At the r2SCAN+rVV10 level, C10H18MgN12O6 [P-1] shows a C45 of 6.6 GPa, a C46 of 1.4 GPa and a C56 of 2.7 GPa.